Calculated properties

compound  symmetry  theory  result
F8HgO2V2  P-1, #2  r²SCAN+rVV10  layer thickness z_max − z_min from atomic coordinates 6.22 angstrom; bulk interlayer spacing 6.46 angstrom; minimum interlayer atom–atom distance 2.74 angstrom
SrPb2P2  R-3m  r²SCAN+rVV10  layer thickness z_max − z_min from atomic coordinates 6.70 angstrom; layer strain upon isolation from the bulk -1.6 %; bulk interlayer spacing 9.39 angstrom; minimum interlayer atom–atom distance 3.71 angstrom
O6Sn3W  C2/c, #15  r²SCAN+rVV10  layer thickness z_max − z_min from atomic coordinates 5.59 angstrom; bulk interlayer spacing 6.37 angstrom; minimum interlayer atom–atom distance 2.72 angstrom